Computed values

Task: estimate the DFT (r2SCAN) result for IrRhBaSi₂ (No. 119).
Answer: resistivity–mean free path product along the worst axis 36.2 ×10⁻¹⁶ Ω m²

Task: estimate the DFT (r2SCAN) result for Ni₂EuSi₂N (No. 139).
Answer: resistivity–mean free path product along the worst axis 33.1 ×10⁻¹⁶ Ω m²

Q: What does DFT (r2SCAN) give for ScTiZn2 (P4/mmm)?
A: The resistivity–mean free path product along the worst axis is 24.2 ×10⁻¹⁶ Ω m².

Q: What does DFT (r2SCAN) give for ZnTi₂C MAX phase?
A: The resistivity–mean free path product along the worst axis is 43.3 ×10⁻¹⁶ Ω m².

Q: What does DFT (r2SCAN) give for IrNi₇Fe₄ (No. 2)?
A: The resistivity–mean free path product along the worst axis is 15.0 ×10⁻¹⁶ Ω m² and the degree of spin polarization of the current is 69 %.

Q: What does DFT (r2SCAN) give for Ag₄Sb₃S₈ (No. 166)?
A: The resistivity–mean free path product along the worst axis is 26.7 ×10⁻¹⁶ Ω m².

Q: What does DFT (r2SCAN) give for RhZrHf (No. 129)?
A: The resistivity–mean free path product along the worst axis is 19.4 ×10⁻¹⁶ Ω m².

Q: What does DFT (r2SCAN) give for AgMg₂Sr (No. 63)?
A: The resistivity–mean free path product along the worst axis is 24.4 ×10⁻¹⁶ Ω m².

Q: What does DFT (r2SCAN) give for Ca2MgPd2Ga5 (P4/mbm)?
A: The resistivity–mean free path product along the worst axis is 22.2 ×10⁻¹⁶ Ω m².

Task: estimate the DFT (r2SCAN) result for TlRu₂Y₃ (No. 123).
Answer: resistivity–mean free path product along the worst axis 13.1 ×10⁻¹⁶ Ω m²

Task: estimate the DFT (r2SCAN) result for V₄C₂P (No. 63).
Answer: resistivity–mean free path product along the worst axis 18.8 ×10⁻¹⁶ Ω m²

Task: estimate the DFT (r2SCAN) result for AlMg₄La₅ (No. 123).
Answer: resistivity–mean free path product along the worst axis 71.7 ×10⁻¹⁶ Ω m² and degree of spin polarization of the current -13 %

Task: estimate the DFT (r2SCAN) result for Ir₅Sr₂Ge₄ (No. 69).
Answer: resistivity–mean free path product along the worst axis 59.0 ×10⁻¹⁶ Ω m²

Q: What does DFT (r2SCAN) give for Zn₂Ni₅La₅ (No. 12)?
A: The resistivity–mean free path product along the worst axis is 38.5 ×10⁻¹⁶ Ω m².

Task: estimate the DFT (r2SCAN) result for Ir₂Rh₂FeY₂B₄ (No. 69).
Answer: resistivity–mean free path product along the worst axis 30.4 ×10⁻¹⁶ Ω m²

Q: What does DFT (r2SCAN) give for Pt₄ScCa₂Ge₃ (No. 115)?
A: The resistivity–mean free path product along the worst axis is 24.5 ×10⁻¹⁶ Ω m².